Calculated properties

GGA-PBE predicts that HfTiGe2 (space group P21/m) has a volume of the unit cell of 139.6 Å³ and a number of atoms in the cell of 8.
PBE0 gives ceria (CeO2) (space group Fm-3m) a volume of the unit cell of 157.1 Å³ and a number of atoms in the cell of 12.
r²SCAN-L gives HfAgCu4 (space group F-43m) a volume of the unit cell (Z = 4) of 335.0 Å³ and a volume per atom of 13.96 Å³.
r²SCAN+rVV10 gives MgGaSe2Br (space group I-42d) a volume of the unit cell of 1058 Å³ and a number of formula units Z of 8.
GGA-PBEsol predicts that tetragonal PtZr2Si2 (space group P4/mbm) has a volume of the unit cell (10 atoms) of 165.1 Å³.
GGA-PBE predicts that cubic NbSrO3 has a volume of the unit cell (5 atoms) of 66.90 Å³ and a volume per atom of 13.38 Å³.
PET-OMat-S (machine-learned potential) predicts that monoclinic NiPdPtFe (space group P2/m) has a volume of the unit cell (4 atoms) of 52.56 Å³.
r²SCAN gives tetragonal holmium oxychloride (space group P4/nmm) a volume of the unit cell of 99.54 Å³ and a number of formula units Z of 2.
PET-OMat-S (machine-learned potential) gives tetragonal AlMo2 (space group I4/mmm) a volume of the unit cell of 93.56 Å³ and a number of atoms in the cell of 6.
PET-OMat-S (machine-learned potential) gives α-germanium nitride a volume of the unit cell of 357.6 Å³ and a number of atoms in the cell of 28.
rev-vdW-DF2 predicts that orthorhombic Al2Ga3Hf3 (space group Pmmm) has a volume of the unit cell of 143.4 Å³ and a number of formula units Z of 1.
r²SCAN gives orthorhombic TlTi6B11 (space group Cmmm) a volume of the unit cell of 1434 Å³ and a number of formula units Z of 8.
r²SCAN predicts that orthorhombic GaCr5 (space group Cmmm) has a volume of the unit cell of 158.3 Å³ and a number of formula units Z of 2.
r²SCAN gives tetragonal TiZrSr2O6 (space group I4/m) a volume of the unit cell of 258.0 Å³ and a number of formula units Z of 2.
GGA-PBEsol gives Y3PtZn2 (space group P4/mmm) a volume of the unit cell (6 atoms) of 128.0 Å³.
rVV10 predicts that monoclinic C28H32HgO9 (space group C2) has a volume of the unit cell (140 atoms) of 1289 Å³ and a volume per atom of 9.210 Å³.